Task: estimate the r²SCAN result for Er<sub>5</sub>NiPb<sub>3</sub> (P6<sub>3</sub>/mcm) (remark: 4f levels left out).
Answer: calculated band-gap energy 0.00 eV

Q: What does r²SCAN give for FrTl2TaO4 (I-42m)?
A: The calculated band-gap energy is 1.39 eV.